First-principles data

DFT (r2SCAN) run on LaTcSiN (P4/nmm) finished: resistivity times mean free path along worst axis = 88.2 ×10⁻¹⁶ Ω m²
DFT (r2SCAN) run on BaMn2P2 (I4/mmm) finished: quadrupole coupling size (Mn) = 23.0 MHz, highest NQR line (Mn) = 6.90 MHz, field gradient Vzz (P) = -0.71 ×10²¹ V/m², field gradient's asymmetry (P) = 0.00
DFT-PBEsol run on Mn2Pt10AsP (I4/mmm), spins ferromagnetic finished: density of states within about 0.4 eV of the Fermi level = 0.473 states/eV per atom, spin polarisation near the Fermi level = 38.68 %, largest spin moment on one atom = 3.938 μB
r2SCAN+rVV10 run on Sr4CuSbTe3 (P63/mmc) finished: bulk modulus = 42 GPa
r2SCAN+rVV10 run on TaWS4 (Cmm2) finished: states at Fermi level with spin-orbit coupling = 0.35 per eV per atom, cohesive energy with spin-orbit coupling = 5.72 eV/atom
DFT (r2SCAN) run on In4Sn4Bi (I4/mmm) finished: states at the Fermi level per eV per atom of its element (In 5s) = 0.13, states at the Fermi level per eV per atom of its element (In 5p) = 0.27, states at the Fermi level per eV per atom of its element (Sn 5s) = 0.081, states at the Fermi level per eV per atom of its element (Sn 5p) = 0.38, states at the Fermi level per eV per atom of its element (Bi 6s) = 0.040, states at the Fermi level per eV per atom of its element (Bi 6p) = 0.49
DFT (r2SCAN) run on Au4InSnSb2 (I4/mmm) finished: volume = 23.1 Å³/atom
DFT (r2SCAN) run on Pd8AuAs2 (C2/m) finished: unscreened plasma energy of free electrons = 3.88 eV, least unscreened plasma energy over polarisations = 3.71 eV, plasmonic quality −ε1/ε2 at 633 nm = 0.25, sunlight absorbed by an opaque piece = 39 %, daylight through a 10 nm film = 26 %, width of hyperbolic range = 0.00 eV
r2SCAN+rVV10 run on Y2TeS2 (Immm), at 300 K finished: median free path (heat carriers) = 22 nm, median speed (heat carriers) = 2.4 km/s, median lifetime (heat carriers) = 9.6 ps
DFT-PBEsol run on LiYSe2 (P-3m1) (remark: without LO-TO splitting) finished: highest zone-center phonon = 343 cm-1
r2SCAN+rVV10 run on hexagonal Nb4AlC3 (0001) on hexagonal AlN (11-20), fit 3 (remark: this method failed a lab check: work of separation) finished: work of separation = 2.55 J/m²
hybrid DFT (HSE06) run on ordered Ga0.2Al0.8N (Cm), point defect V_Ga[0], simulation box of 50 atoms finished: mean outward shift of the defect site's first shell of neighbours = 0.164 Å, largest shift of a host atom = 0.172 Å
DFT (r2SCAN) run on La4MnOSe6 (P63mc) finished: formation energy = -2.33 eV/atom
DFT (r2SCAN) run on Ti4NbN4 (I4/m) finished: permittivity at 633 nm (ε1) = -9.0, permittivity at 633 nm (ε2) = 28
DFT (r2SCAN) run on Y2Cu3AuGe4 (P-4m2) finished: interband ε2 (3 eV) = 14, interband ε2 (5 eV) = 9.1
DFT (r2SCAN) run on LaIrSn2 (Immm) finished: states at the Fermi level per eV per atom of its element (La 5d) = 0.46, states at the Fermi level per eV per atom of its element (La 4f) = 0.066, states at the Fermi level per eV per atom of its element (Ir 5d) = 0.37, states at the Fermi level per eV per atom of its element (Sn 5s) = 0.027, states at the Fermi level per eV per atom of its element (Sn 5p) = 0.24